Simulation summary

| Compound | Space group | Functional | Result |
|---|---|---|---|
| FePdTeO6 | P42nm | r2SCAN+U shifted to the HSE06 gap | long-wavelength limit of the optical refractive index n∞ 2.84; ε∞ 8.04; long-wavelength refractive-index anisotropy 0.136; Δn at 589 nm 1.428; absorption threshold for vertical transitions at α = 1 μm⁻¹ 1.41 eV; theoretical onset energy in excess of the band gap Eg 0.09 eV |
| InCrF4 | C2/m, #12 | r2SCAN+U+rVV10 shifted to the HSE06 gap | long-wavelength limit of the optical refractive index n∞ 1.86; ε∞ 3.45; n(589 nm) 1.97; long-wavelength refractive-index anisotropy 0.263; Δn at 589 nm 0.381; absorption threshold for vertical transitions at α = 1 μm⁻¹ 2.47 eV |